First-principles data

According to r2SCAN meta-GGA, NaMnN₂ (I4̄2d) has a theoretical density of 3.46 g/cm³, an energy above the convex hull of competing phases of 98 meV per atom, a cohesive energy per atom of 3.77 eV atom⁻¹ and a N(E_F) of 0.23 per eV per atom. According to r2SCAN meta-GGA, LaAgSb₂ (P4/nmm) has a theoretical density of 7.57 g/cm³, an energy above the convex hull of competing phases of -60 meV per atom, a cohesive energy per atom of 3.82 eV atom⁻¹ and a N(E_F) of 0.17 per eV per atom. According to r2SCAN meta-GGA, Ca₂BC₂N₂(CN) (R3m) has a theoretical density of 1.88 g/cm³ and a cohesive energy per atom of 5.58 eV atom⁻¹. According to r2SCAN meta-GGA, PaPd2In (P63/mmc) has a theoretical density of 11.41 g/cm³, an energy above the convex hull of competing phases of 27 meV per atom, a cohesive energy per atom of 4.83 eV atom⁻¹ and a N(E_F) of 1.10 per eV per atom. At the r²SCAN+U level, lithium nickel phosphate (Imma) shows a theoretical density of 4.31 g/cm³ and an energy above the convex hull of competing phases of 54 meV per atom. According to rev-vdW-DF2, Ca3PtI4 (P-3m1) has a theoretical density of 4.83 g/cm³ and an energy above the convex hull of competing phases of 91 meV per atom. At the r2SCAN meta-GGA level, Li₂N (Fm3̄m) shows a theoretical density of 1.66 g/cm³, an energy above the convex hull of competing phases of 287 meV per atom, a cohesive energy per atom of 2.79 eV atom⁻¹ and a N(E_F) of 0.40 per eV per atom. At the r²SCAN+rVV10 level, Rb2CuSbCl6 (Fm-3m) shows a theoretical density of 3.55 g/cm³, an energy above the convex hull of competing phases of 19 meV per atom and a cohesive energy per atom of 3.16 eV atom⁻¹.